First-principles data

| Compound | Symmetry | Method | Remark | Result |
|---|---|---|---|---|
| Pr2C2Te | C2/c | DFT (r2SCAN) | - | conventional cell volume (Z = 4) 463.0 Å³ |
| strontium aluminum iron oxide (Sr2AlFeO6) | No. 225 | DFT (LDA) | not the ground state | unit cell volume (40 atoms) 412.9 Å³ |